Formula	Space group	Theory	Field gradient Vzz (Ba) [×10²¹ V/m²]	Field gradient's asymmetry (Ba)	Quadrupole coupling size (Ba) [MHz]	Highest NQR line (Ba) [MHz]	Field gradient Vzz (Mg) [×10²¹ V/m²]
BaMgAs2	Fmm2, #42	r2SCAN+rVV10	-1.91	0.19	10.9	5.50	0.21